{"compound": "F₂O₆P₂Ti", "space_group": "P-3", "method": "rVV10", "lowest ω_opt(Γ) (< 0 if imaginary) [cm-1]": 77.08}
{"compound": "ordered In₀.₇₅Ga₀.₂₅As₀.₅Sb₀.₅", "space_group": "Pmm2", "method": "DFT (LDA)", "lowest ω_opt(Γ) (< 0 if imaginary) [cm-1]": 36.56}
{"compound": "BaGe₃Pd", "space_group": "I4mm", "method": "optB88-vdW", "lowest ω_opt(Γ) (< 0 if imaginary) [cm-1]": 87.41}
{"compound": "ThNBr", "space_group": "P4/nmm", "system": "-1.5% biaxial strain in the (001) plane", "method": "PET-OMat-S (machine-learned potential)", "lowest ω_opt(Γ) (< 0 if imaginary) [cm-1]": 64.97}
{"compound": "PtPd3Ge4", "space_group": "Pm", "method": "PET-MAD-S 1.6 (machine-learned potential)", "lowest ω_opt(Γ) (< 0 if imaginary) [cm-1]": 71.87}
{"compound": "CaMn2As2", "space_group": "P21/m", "method": "DFT-PBEsol", "remark": "doubtful", "lowest ω_opt(Γ) (< 0 if imaginary) [cm-1]": 95.18}
{"compound": "BeGeN2", "space_group": "I-42d", "method": "DFT (r2SCAN)", "lowest ω_opt(Γ) (< 0 if imaginary) [cm-1]": 267.7, "orientation-averaged phonon thermal conductivity at 300 K [W/m·K]": 76.66, "lattice contribution to the thermal conductivity normal to the c axis at 300 K [W/m·K]": 72.19, "c-axis lattice thermal conductivity at 300 K [W/m·K]": 85.60, "isotropic average of the lattice thermal conductivity tensor at 300 K in the absence of isotopic disorder [W/m·K]": 93.31}
{"compound": "HfO₃Zn", "space_group": "R3c", "method": "SevenNet-l3i5 (machine-learned potential)", "lowest ω_opt(Γ) (< 0 if imaginary) [cm-1]": 44.29}